Calculated properties

* tetragonal Cu2MgSiSe4 in I-42m, no. 121: DFT-r2SCAN shear modulus 26.3 GPa, Young's modulus (Y) 69.7 GPa, Poisson ratio (ν) 0.33, density 4.69 g cm⁻³, inverse volume compressibility 66.3 GPa, universal anisotropy index A^U 0.79 [measured: Cu2MgSiSe4 (orthorhombic, Pmn21): density = 4.676 g/cm³ (single crystal, calculated from X-ray cell)]
* tetragonal Rh3IrIn4 in P4/mmm, no. 123: DFT-r2SCAN shear modulus 70.0 GPa, Young's modulus (Y) 186 GPa, Poisson ratio (ν) 0.33, density 12.1 g cm⁻³, inverse volume compressibility 179 GPa, universal anisotropy index A^U 0.81
* orthorhombic Ti3VNi2 in Pmma, no. 51: DFT-r2SCAN shear modulus 36.3 GPa, Young's modulus (Y) 101 GPa, Poisson ratio (ν) 0.39, density 6.14 g cm⁻³, inverse volume compressibility 146 GPa, universal anisotropy index A^U 2.4
* monoclinic Ba2Co3F10 in C2/m, no. 12: r2SCAN+U shear modulus 30.3 GPa, Young's modulus (Y) 80.2 GPa, Poisson ratio (ν) 0.32, density 5.17 g cm⁻³, inverse volume compressibility 74.1 GPa, universal anisotropy index A^U 0.25
* orthorhombic YMnAl in Imma, no. 74: DFT-r2SCAN shear modulus 51.5 GPa, Young's modulus (Y) 124 GPa
* triclinic BaFe(BO3)2 in P-1, no. 2: r2SCAN+U shear modulus 37.8 GPa, Young's modulus (Y) 100 GPa, Poisson ratio (ν) 0.33, density 4.25 g cm⁻³, inverse volume compressibility 88.4 GPa, universal anisotropy index A^U 3.0
* triclinic C9H8O4S in P-1, no. 2: r2SCAN+rVV10 shear modulus 6.4 GPa, Young's modulus (Y) 16.8 GPa, Poisson ratio (ν) 0.32, density 1.62 g cm⁻³, inverse volume compressibility 14.5 GPa, universal anisotropy index A^U 8.3
* Cu3InSe4 in I-42m: DFT-r2SCAN shear modulus 16.5 GPa, Young's modulus (Y) 45.9 GPa, Poisson ratio (ν) 0.39, density 5.80 g cm⁻³, inverse volume compressibility 68.8 GPa, universal anisotropy index A^U 1.6